Calculated properties

Calculations on Bi3Se4Br (space group C2/m) with optB86b-vdW yield a volume of the unit cell (Z = 4) of 921.3 Å³.

With r²SCAN+rVV10, we obtain for TaRuH (space group Pmma) a volume of the unit cell of 66.18 Å³ and a number of formula units Z of 2.

With MACE-MPA-0 (machine-learned potential), we obtain for AlBN2 (space group P3m1) a volume of the unit cell of 131.4 Å³ and a number of formula units Z of 4.

Calculations on In5AlAs6 (space group P3m1) with GGA-PBE yield a volume of the unit cell of 342.8 Å³, a number of formula units Z of 1 and a volume per atom of 28.57 Å³.

Calculations on Lu2O2Te (space group Amm2) with GGA-PBEsol yield a volume of the unit cell (10 atoms) of 187.7 Å³.

With r²SCAN, we obtain for ordered Hf0.5Ti0.5O2 (space group P21) a volume of the unit cell of 122.8 Å³, a number of atoms in the cell of 12 and a volume per atom of 10.23 Å³.

Calculations on Rh7Au2 (space group P-31m) with r²SCAN yield a volume of the unit cell (Z = 1) of 133.4 Å³.

With r²SCAN, we obtain for W2AlSi3 (space group P4mm) a volume of the unit cell of 82.74 Å³, a number of atoms in the cell of 6 and a volume per atom of 13.79 Å³.

With PBE0, we obtain for ScTeH (space group P-6m2) a volume of the unit cell of 49.40 Å³, a number of atoms in the cell of 3 and a volume per atom of 16.47 Å³.

Calculations on MnZr3(P2O7)4 (space group P1) with HSEsol yield a volume of the unit cell (40 atoms) of 552.8 Å³ and a volume per atom of 13.82 Å³.

Calculations on CdZnSn4O10 (space group Amm2) with MACE-MPA-0 (machine-learned potential) yield a volume of the unit cell of 451.2 Å³, a number of formula units Z of 2 and a volume per atom of 14.10 Å³.

With HSE, we obtain for LiGeBO3 (space group P63) a volume of the unit cell of 174.1 Å³, a number of atoms in the cell of 12 and a volume per atom of 14.51 Å³.

With r²SCAN, we obtain for Ti2Rh2Co2ZnAl (space group Pmmm) a volume of the unit cell (Z = 1) of 104.0 Å³.

Calculations on LaAlN2 (space group Pna21) with r²SCAN yield a volume of the unit cell (16 atoms) of 240.5 Å³.

With rev-vdW-DF2, we obtain for SbBP2 (space group P-3m1) a volume of the unit cell of 141.0 Å³ and a number of atoms in the cell of 8.

Calculations on SrZnSnSe4 (space group Ama2) with r²SCAN+rVV10 yield a volume of the unit cell (28 atoms) of 775.6 Å³.